HSE06 gives Zn2(NH2)F3 (#4) a calculated direct band gap of 5.40 eV, a ρ_calc of 2.73 g/cm^3 and an energy relative to competing phases of 26 meV atom⁻¹. HSE06 gives Sr2CdRhO6 (#14) a calculated direct band gap of 1.60 eV. HSE06 predicts that Be3P2 (#198) has a calculated direct band gap of 2.38 eV. vdW-DF-cx predicts that wurtzite CdS (#186) has a calculated direct band gap of 1.11 eV. Experimentally, it has a band gap of 2.4 eV (295 K). r²SCAN predicts that BiCuF5 (#15) has a calculated direct band gap of 1.49 eV and a calculated fundamental gap including spin–orbit effects of 1.44 eV. r²SCAN predicts that BaGe4O9 (#150) has a calculated direct band gap of 4.04 eV. HSE06 gives RbK2GdCr2O8 (#5) a calculated direct band gap of 2.34 eV. HSE06 predicts that Rb2Hg2UBr6 (#12) has a calculated direct band gap of 2.42 eV. HSE06 gives TlHgICl2 (P21/m) a calculated direct band gap of 3.56 eV, a calculated fundamental gap including spin–orbit effects of 3.22 eV and a calculated minimum direct band gap with spin-orbit coupling of 3.35 eV. HSE06 predicts that K3NdDy2O6 (#12) (remark: 4f levels left out) has a calculated direct band gap of 5.46 eV. HSE06 predicts that CH2N4 (#1) has a calculated direct band gap of 6.98 eV and a calculated fundamental gap including spin–orbit effects of 6.53 eV. HSE06 gives Ta2Se9 (#2) a calculated direct band gap of 1.27 eV, a calculated fundamental gap including spin–orbit effects of 1.20 eV and a calculated minimum direct band gap with spin-orbit coupling of 1.26 eV. HSE06 predicts that BaSn2O2(OH)2 (#11) has a calculated direct band gap of 2.93 eV. HSE06 predicts that WFe2P12 (#60) has a calculated direct band gap of 0.87 eV, a calculated fundamental gap including spin–orbit effects of 0.37 eV and a calculated minimum direct band gap with spin-orbit coupling of 0.84 eV. HSE06 gives Na4Mg3CdH12 (#2) a calculated direct band gap of 3.24 eV and a calculated fundamental gap including spin–orbit effects of 3.24 eV. HSE06 predicts that C12H10BrCuN6 (#2) has a calculated direct band gap of 2.44 eV and a calculated fundamental gap including spin–orbit effects of 2.43 eV. HSE06 gives NaB(OH)4 (#14) a calculated direct band gap of 7.15 eV and a calculated fundamental gap including spin–orbit effects of 7.15 eV. r²SCAN gives AgAlTi2O6 (Pnma) a calculated direct band gap of 2.16 eV. r²SCAN gives Zn2Pt2SnO8 (#2) (spin-paired calculation) a calculated direct band gap of 2.18 eV. HSE06 gives KCuCl4 (P21/c) a calculated direct band gap of 1.97 eV and a calculated fundamental gap including spin–orbit effects of 1.93 eV. HSE06 predicts that GeTe (#59) has a calculated direct band gap of 0.51 eV, a calculated fundamental gap including spin–orbit effects of 0.46 eV and a calculated minimum direct band gap with spin-orbit coupling of 0.47 eV. When GeTe (R3m) is measured, the optical gap is 0.8 eV (crystalline, approximate absorption edge, probably Burstein-shifted above the true gap). HSE06 gives ordered MgSe0.8S0.2 (#71) a calculated direct band gap of 2.69 eV and a calculated fundamental gap including spin–orbit effects of 2.64 eV. HSE06 predicts that Cd2ZnTe2S (Cmc21) has a calculated direct band gap of 1.95 eV. r2SCAN+rVV10 predicts that Ba7B4S13 (#15) has a calculated direct band gap of 2.74 eV.